| Formula | Space group | Functional | Cerium 5d occupation number per atom | Mean energy of the filled cerium 5d states measured from the Fermi level [eV] | Cerium 4f occupation number per atom | Mean energy of the filled cerium 4f states measured from the Fermi level [eV] | Zinc 3d occupation number per atom | Mean energy of the filled zinc 3d states measured from the Fermi level [eV] |
|---|---|---|---|---|---|---|---|---|
| CeZn11 | #141 | DFT (r2SCAN) | 3.3 | -2.48 | 1.2 | -0.53 | 10 | -7.97 |